{"compound": "GaGeRhRu", "space_group": "F-43m", "method": "DFT (r2SCAN)", "distance to the convex hull [meV/atom]": 82, "cohesive energy of the solid [eV/atom]": 5.04, "D(EF) [per eV per atom]": 0.25, "unrenormalised electronic heat capacity coefficient [mJ/(mol K²)]": 2.40, "ρ_calc [g cm⁻³]": 10.54}